DFT results

HISS run on AgAuTeY2 (space group P-6m2), external pressure of 3 GPa finished: softest optical mode frequency at q = 0 (negative if unstable) = 53.23 cm⁻¹
DFT-HSE06 run on AuCuGe2Sr (space group I-4m2), +2.25% equibiaxial strain in (001), other strain components zero finished: softest optical mode frequency at q = 0 (negative if unstable) = 33.22 cm⁻¹
PET-MAD-S 1.6 (machine-learned potential) run on Al4MgSr (space group P6/mmm), under uniaxial strain of +2% in the [11-20] direction, other dimensions fixed finished: softest optical mode frequency at q = 0 (negative if unstable) = 101.7 cm⁻¹
SevenNet-0 (machine-learned potential) run on K3F2Br (space group Immm), +3% uniaxial strain along [100] finished: softest optical mode frequency at q = 0 (negative if unstable) = 45.65 cm⁻¹
DFT-PBEsol run on HgOSbSe (space group C2) finished: softest optical mode frequency at q = 0 (negative if unstable) = 24.96 cm⁻¹
DFT-PBEsol run on Al2RuW (space group Ama2) finished: softest optical mode frequency at q = 0 (negative if unstable) = 77.26 cm⁻¹, EPC constant λ = 0.656, electron MFP at room temperature = 1.961 nm
PET-OMat-S (machine-learned potential) run on BaPdBN (space group P4/nmm) finished: softest optical mode frequency at q = 0 (negative if unstable) = 82.60 cm⁻¹
DFT-r2SCAN run on CoPdNi4 (space group Cmmm), +2.25% biaxial strain in the (001) plane, other dimensions held finished: softest optical mode frequency at q = 0 (negative if unstable) = 134.2 cm⁻¹
DFT-HSE06 run on YRhIn2 (space group Cmcm), +1.6% biaxial strain in the (100) plane, other dimensions held finished: softest optical mode frequency at q = 0 (negative if unstable) = 78.58 cm⁻¹
PET-OMat-S (machine-learned potential) run on NbPd4 (space group I4/m) finished: softest optical mode frequency at q = 0 (negative if unstable) = 127.3 cm⁻¹
DFT-PBEsol run on C4SiTa2W (space group P3m1) finished: softest optical mode frequency at q = 0 (negative if unstable) = 53.98 cm⁻¹
DFT-PBEsol run on Li2Nb2Se3S (space group P3m1), -1.5% uniaxial strain along [11-20] finished: softest optical mode frequency at q = 0 (negative if unstable) = 48.89 cm⁻¹
DFT-HSE06 run on CrRh4 (space group I4/mmm) finished: softest optical mode frequency at q = 0 (negative if unstable) = 104.7 cm⁻¹
DFT-PBEsol run on zinc sulfide (space group P3m1), [0001], [1-100] shear strain component = +1.8% finished: softest optical mode frequency at q = 0 (negative if unstable) = 32.98 cm⁻¹, orientationally averaged electronic relative permittivity ε_r,∞ = 6.062, directionally averaged long-wavelength refractive index = 2.462; vs observed: unstrained ZnS (sphalerite, F-43m): refractive index 2.368 (visible); unstrained ZnS (zincblende, F-43m): electronic permittivity 5.14
rVV10 run on NbSe3TeW (space group P3m1) finished: softest optical mode frequency at q = 0 (negative if unstable) = 19.31 cm⁻¹
DFT-HSE06 run on OsPt5 (space group Cmmm) finished: softest optical mode frequency at q = 0 (negative if unstable) = 96.50 cm⁻¹
DFT-PBEsol run on CuLaPdY (space group F-43m) finished: softest optical mode frequency at q = 0 (negative if unstable) = 53.13 cm⁻¹
optB88-vdW run on GeHgSb2 (space group R-3m) finished: softest optical mode frequency at q = 0 (negative if unstable) = 79.16 cm⁻¹
DFT-r2SCAN run on Ge2HfLa2Zr (space group Immm) finished: softest optical mode frequency at q = 0 (negative if unstable) = 71.03 cm⁻¹
DFT-PBEsol run on AsBeNa (space group P63/mmc), +1% biaxial strain parallel to (10-10) finished: softest optical mode frequency at q = 0 (negative if unstable) = 63.53 cm⁻¹
DFT-HSE06 run on RbSTeY (space group R3m) finished: softest optical mode frequency at q = 0 (negative if unstable) = 67.06 cm⁻¹